Gd5Si3C (space group P6_3/mcm)
functional: r²SCAN
C 2p-band center vs. EF (occupied states): -1.53 eV

Y6Sn2AsTe3 (space group C2/m)
functional: r2SCAN+rVV10
Te 5p-band center vs. EF (occupied states): -4.03 eV

Y8CAs3Te3 (space group R-3m)
functional: r2SCAN+rVV10
As 4p-band center vs. EF (occupied states): -3.16 eV
electron occupation of the 5s subshell per tellurium atom: 1.6
Te 5s-band center vs. EF (occupied states): -12.43 eV
electron occupation of the 5p subshell per tellurium atom: 4.6
Te 5p-band center vs. EF (occupied states): -4.06 eV

potassium cerium titanium selenide (K3Ce3TiSe8) (space group R-3m)
functional: r2SCAN+rVV10
Ti 3d-band center vs. EF (occupied states): -3.37 eV
electron occupation of the 4p subshell per selenium atom: 4.7
Se 4p-band center vs. EF (occupied states): -2.87 eV

CsTlAgCl4 (space group Cmcm)
functional: r2SCAN+rVV10
Ag 4d-band center vs. EF (occupied states): -3.53 eV
electron occupation of the 3p subshell per chlorine atom: 5.5
Cl 3p-band center vs. EF (occupied states): -2.21 eV

La4BiTeS2 (space group Imma)
functional: r2SCAN+rVV10
Bi 6p-band center vs. EF (occupied states): -2.18 eV
electron occupation of the 5s subshell per tellurium atom: 1.6
Te 5s-band center vs. EF (occupied states): -11.96 eV
electron occupation of the 5p subshell per tellurium atom: 4.4
Te 5p-band center vs. EF (occupied states): -3.67 eV
electron occupation of the 3p subshell per sulfur atom: 4.5

Ba2UBe2P4 (space group C2/m)
functional: r²SCAN
P 3p-band center vs. EF (occupied states): -3.02 eV

Lu5Ge3C (space group P6_3/mcm)
functional: r²SCAN
Ge 4p-band center vs. EF (occupied states): -2.17 eV
electron occupation of the 2p subshell per carbon atom: 3.3
C 2p-band center vs. EF (occupied states): -2.04 eV